Crystal, Theory, Remark, Density [g/cm³], Young's modulus [GPa], Mean coordination of the cations, Mean bond length [Å], Formation energy [eV/atom]
a-Ta-Zr-Bi-Ga-O (cation ratio Ta:Zr:Bi:Ga = 43:27:24:6), r²SCAN+rVV10, a learned potential made the glass, 7.283, 87.384, 5.868, 2.095, -2.824